Calculated properties

Within DFT (r2SCAN), NaTa(AsO4)2 (C2/m) is found to have a cell volume V of 335.0 Å³ and a number of atoms in the cell of 24.

tetragonal double perovskite Sr₂GaSbO₆ was studied in DFT (r2SCAN), where its cell volume V (Z = 2) equals 244.8 Å³ and its volume per atom equals 12.24 Å³.

Within DFT (r2SCAN), La₅ZnSn₃ (P6₃/mcm) is found to have a cell volume V (Z = 2) of 568.1 Å³.

AgTiAl2 (P-6m2) was studied in PET-OMat-S (machine-learned potential), where its cell volume V (Z = 1) equals 66.57 Å³ and its volume per atom equals 16.64 Å³.

Within r2SCAN+D4, Ge₃AsTe₆ (P2₁/m) is found to have a cell volume V (Z = 2) of 584.2 Å³ and a volume per atom of 29.21 Å³.

ordered Cd₀.₂₅Hg₀.₇₅Sn₀.₅Si₀.₅P₂ (C2) was studied in PET-MAD-S 1.6 (machine-learned potential), where its cell volume V (32 atoms) equals 746.1 Å³.

Ga2GeSe (I-42d) was studied in r2SCAN+rVV10, where its cell volume V equals 375.7 Å³ and its number of formula units Z equals 4.

Sc2PBi (P63/mmc) was studied in DFT (r2SCAN), where its cell volume V (8 atoms) equals 181.0 Å³ and its volume per atom equals 22.63 Å³.

Within DFT (r2SCAN), ordered SnSe₀.₂₅Te₀.₇₅ (Pmmm) is found to have a cell volume V of 248.2 Å³ and a number of atoms in the cell of 8.

Ra₂LaReO₆ (Fm3̄m) was studied in hybrid DFT (HSE06), where its cell volume V (Z = 4) equals 650.4 Å³.

AlOBr (Pca2₁) was studied in r2SCAN+rVV10, where its cell volume V equals 238.7 Å³ and its number of atoms in the cell equals 12.

BaSn (R3̄m) was studied in mBEEF, where its cell volume V (hexagonal axes, 6 atoms) equals 252.2 Å³ and its volume per atom equals 42.04 Å³.

La₂SbSe₅ (Pbam) was studied in r2SCAN+rVV10, where its cell volume V equals 411.5 Å³ and its number of atoms in the cell equals 16.

CuGeSiO₅ (Imm2) was studied in r2SCAN+rVV10, where its cell volume V (32 atoms) equals 454.1 Å³ and its volume per atom equals 14.19 Å³.

Mg₃CuAl₃Ge₂ (P6̄2m) was studied in PET-OMat-S (machine-learned potential), where its cell volume V (9 atoms) equals 159.2 Å³.

Within HISS, ordered KLiSe₀.₅Te₀.₅ (P4mm) is found to have a cell volume V (6 atoms) of 162.7 Å³.

Within DFT (r2SCAN), Zr₃Cu₃Al₂ (P6̄2m) is found to have a cell volume V of 136.8 Å³, a number of formula units Z of 1 and a volume per atom of 17.10 Å³.

Within rVV10, MnPt₃O₈ (R3̄m) (remark: not the ground state) is found to have a cell volume V (hexagonal axes, Z = 3) of 433.3 Å³ and a volume per atom of 12.04 Å³.

CoZnSn₂O₆ (R3) was studied in hybrid DFT (HSE06), where its cell volume V (hexagonal axes) equals 342.0 Å³, its number of atoms in the cell equals 30 and its volume per atom equals 11.40 Å³.

La₂Au₄ZnBi (P3̄m1) was studied in DFT (r2SCAN), where its cell volume V (Z = 1) equals 192.2 Å³ and its volume per atom equals 24.03 Å³.

Ca₄OI₆ (P6₃mc) was studied in r2SCAN+rVV10, where its cell volume V equals 685.5 Å³, its number of atoms in the cell equals 22 and its volume per atom equals 31.16 Å³.

Within DFT-PBE, V₆Co₁₆Ge₇ (Fm3̄m) is found to have a cell volume V (Z = 4) of 1399 Å³ and a volume per atom of 12.06 Å³.

SrNb₂Pt₂ (I4/mmm) was studied in DFT (LDA), where its cell volume V (Z = 2) equals 207.0 Å³.

Within HSEsol, Cs₂MgGeTe₂Se₂ (P4̄2₁m) is found to have a cell volume V of 546.6 Å³, a number of formula units Z of 2 and a volume per atom of 34.16 Å³.